Simulation summary

- In₀.₉₃₈Mo₀.₀₆₂N (No. 186), random mixed crystal: r²SCAN alloy mixing energy E_mix 31.4 meV per atom, symmetric Margules parameter W 1.073 eV per shared site, net spin magnetic moment per atom 0.06 μB/atom, ρ_calc 6.81 g/cc, unit-cell volume increase over the Vegard value 1.4 %
- Ta₂V₀.₇₅Mg₀.₂₅O₆ (No. 136), random mixed crystal: r2SCAN+U alloy mixing energy E_mix 0.2 meV per atom, symmetric Margules parameter W 0.008 eV per shared site, ρ_calc 8.02 g/cc, unit-cell volume increase over the Vegard value 0.0 %
- Sn₀.₂₅₇Sr₀.₇₄₃Te (No. 225), random mixed crystal: r2SCAN+rVV10 alloy mixing energy E_mix 29.2 meV per atom, symmetric Margules parameter W 0.305 eV per shared site, ρ_calc 5.16 g/cc, unit-cell volume increase over the Vegard value 0.8 %
- InP0.756As0.244 (F-43m), random alloy: r2SCAN+rVV10 alloy mixing energy E_mix 2.9 meV per atom, symmetric Margules parameter W 0.031 eV per shared site, ρ_calc 4.98 g/cc, unit-cell volume increase over the Vegard value -0.1 %